Calculated properties

r2SCAN predicts that Co3Rh5 [P-6m2] (no spin) has a crystallographic density D_x of 11.48 g cm⁻³, an E_coh of 4.89 eV per atom and a D(E_F) of 2.034 per eV per atom.
revTPSS predicts that orthorhombic TiAsTe [Immm, orthorhombic] has a crystallographic density D_x of 7.02 g cm⁻³ and a D(E_F) of 0.12 per eV per atom.
r2SCAN predicts that cubic CuBC₄N₄ [P4̄3m, cubic] has a crystallographic density D_x of 1.90 g cm⁻³, an energy relative to the most stable decomposition products of 492 meV atom⁻¹ and an E_coh of 5.76 eV per atom. In experiments on it, the density is 1.94 g/cm³ (experimental density, not X-ray).
r2SCAN+rVV10 predicts that amorphous Si54K30P16 oxide (remark: a learned potential made the glass) has a dens. of 2.317 g cm⁻³, a modulus of elasticity in tension of 35.2 GPa, an average number of nearest neighbors per cation of 4.74, an average nearest-neighbor bond length of 2.109 Å and a formation energy per atom of -2.73 eV per atom.
r2SCAN gives orthorhombic RuAl₂ [Pnma, orthorhombic] a crystallographic density D_x of 6.204 g cm⁻³, an average distance from each atom to its closest neighbor of 2.560 Å, a lattice constant a of 5.043 Å, a lattice parameter b of 4.133 Å, a lattice constant c of 7.962 Å and a shortest distance between ruthenium and a neighbouring atom of 2.542 Å. Experiment gives RuAl2 (Fddd) a density of 6.206 g/cm³ (X-ray).
r2SCAN predicts that tetragonal Mg₂NbN₃ [P4₂/mmc, tetragonal] has a crystallographic density D_x of 3.14 g cm⁻³, an energy relative to the most stable decomposition products of 471 meV atom⁻¹, an E_coh of 4.81 eV per atom and a D(E_F) of 0.18 per eV per atom.
r2SCAN predicts that hexagonal Y₃ScSi₃ [P6₃/mcm, hexagonal] has a crystallographic density D_x of 3.56 g cm⁻³, an energy relative to the most stable decomposition products of 188 meV atom⁻¹, an E_coh of 5.01 eV per atom and a D(E_F) of 0.40 per eV per atom.
r2SCAN predicts that amorphous Fe45Al20Co20B15 (remark: a learned potential made the glass) has a mass density ρ_m of 6.54 g cm⁻³.
r2SCAN predicts that rhombohedral V₃Fe₅Zn₂ [R3̄m, rhombohedral] has a crystallographic density D_x of 7.38 g cm⁻³, an energy relative to the most stable decomposition products of 120 meV atom⁻¹, an E_coh of 4.03 eV per atom and a D(E_F) of 1.02 per eV per atom.
r2SCAN+rVV10 gives amorphous Sb5Se90Te5 (remark: a learned potential made the glass) a dens. of 4.450 g cm⁻³, a modulus of elasticity in tension of 14.020 GPa, a mean coordination of 2.080, an average nearest-neighbor bond length of 2.430 Å and a formation energy per atom of 0.067 eV per atom.
r2SCAN predicts that triclinic Mn₄Al₁₁ has a crystallographic density D_x of 4.02 g cm⁻³, an energy relative to the most stable decomposition products of 9 meV atom⁻¹, an E_coh of 3.72 eV per atom and a D(E_F) of 0.30 per eV per atom.
r2SCAN predicts that Pd4Cu3Si [I4/mmm] has a crystallographic density D_x of 10.17 g cm⁻³, an energy relative to the most stable decomposition products of 31 meV atom⁻¹, an E_coh of 4.42 eV per atom and a D(E_F) of 0.30 per eV per atom.